Simulation summary

compound & space group & functional & remark & result \\
\hline
Cu2ZnGeTeS3 & Cm & r2SCAN+rVV10 & - & net magnetic moment per f.u. 0.00 μ_B \\
Ni$_2$MgYGe$_2$ & P$\bar{3}$m1, no. 164 & GGA-PBEsol & - & net magnetic moment per f.u. 0.00 μ_B \\
Sr$_2$Ba$_3$Ge$_3$ & Fmm2, no. 42 & r²SCAN & - & net moment per formula unit 0.00 μB \\
Sn$_{12}$Fe$_4$LaCa$_3$ & Pm$\bar{3}$n, no. 223 & r²SCAN & - & magnetic moment 0.00 μB/formula unit \\
AgBr$_2$ & C2/m, no. 12 & vdW-DF3-opt2 & - & net magnetisation 0.00 μB per formula unit \\
Li5Ti3Ge2B5O20 & Cmcm & r²SCAN & - & net moment per formula unit 0.00 μB \\
Rh$_2$Li$_2$B & P4/mbm, no. 127 & r²SCAN & - & total spin moment 0.00 μB per formula unit \\
Mn2STe & Pmc21 & GGA-PBEsol & another spin order may be lower & total spin moment per formula unit 9.72 μB \\
Ir$_4$FeMg$_2$Ge$_3$ & P$\bar{4}$m2, no. 115 & v2-sregTM & another spin order may be lower & magnetic moment per formula unit 3.17 μB \\
NpK$_3$Br$_6$ & P2$_1$/c, no. 14 & r2SCAN+U & - & net moment 4.0 μB/formula unit \\
Ta$_2$CoO$_6$ & C2/m, no. 12 & GGA-PBEsol & another spin order may be lower & total spin moment per formula unit 3.00 μB \\
AlFe$_4$ & I4/m, no. 87 & r2SCAN-L & - & magnetic moment 9.10 μB per formula unit \\
AlCo$_2$FeC & P4/mmm, no. 123 & GGA-PBEsol & other calculations of this phase find no net moment & net moment 0.94 μB/formula unit \\
BaErB2O6 & R-3 & r²SCAN & another spin order may be lower & net magnetic moment per f.u. 4.0 μ_B \\
PdFeCu3Ni2 & P1 & r²SCAN & another spin order may be lower & net magnetisation 4.37 μB per formula unit \\
CoRuTaTi & P4mm, no. 99 & GGA-PBEsol & another spin order may be lower & total magnetic moment 1.31 μB/formula unit \\
PbHg2CdF6 & P4/nmm & r²SCAN & - & total magnetic moment 0.00 μB per formula unit \\
RhNiSr$_2$ & Amm2, no. 38 & r²SCAN & - & net moment per formula unit 0.00 μB \\
Ni$_3$Y$_4$O$_{10}$ & I4/mmm, no. 139 & PBE+U & another spin order may be lower & net moment 3.99 μB/formula unit \\
AcCa$_2$AsO$_6$ & R3, no. 146 & GGA-PBEsol & - & net magnetisation 0.00 μB per formula unit \\
Ge3Se4 & C2/m & r²SCAN & - & net magnetic moment 0.00 μB/formula unit \\
CoFeLaAs$_2$ & I$\bar{4}$m2, no. 119 & r²SCAN & - & total spin moment 0.00 μB per formula unit \\
rhodochrosite (MnCO3) & R-3c & PBE+U & - & net magnetic moment 0.00 μB per formula unit \\
GdCr2Ge2 (gadolinium chromium germanide) & I4/mmm & r²SCAN & - & total spin moment 7.09 μB/formula unit \\
MgI$_2$ & Ibam, no. 72 & HSE06+D3 & - & total magnetic moment 0.00 μB/formula unit \\
CuRb$_2$I$_3$ & Pnma, no. 62 & r²SCAN & - & net moment per formula unit 0.00 μB \\
InBiAg$_2$Te$_4$ & I$\bar{4}$2m, no. 121 & r2SCAN+rVV10 & - & total spin moment 0.00 μB/formula unit \\
TaRuCoGa & P-43m & r²SCAN & another spin order may be lower & net magnetic moment per f.u. 1.00 μ_B \\
chalcopyrite-type CuPN$_2$ & - & r²SCAN & - & magnetic moment per formula unit 0.00 μB \\
RbFeBP$_2$O$_9$H & P2$_1$/c, no. 14 & r2SCAN+U & - & magnetic moment 0.00 μB/formula unit \\
Pd$_2$Ca$_2$O$_5$ & Pbam, no. 55 & r²SCAN & - & magnetic moment 0.00 μB/formula unit \\
Ba$_3$P$_2$Se$_8$ & C2, no. 5 & r²SCAN & - & net magnetic moment per f.u. 0.00 μ_B \\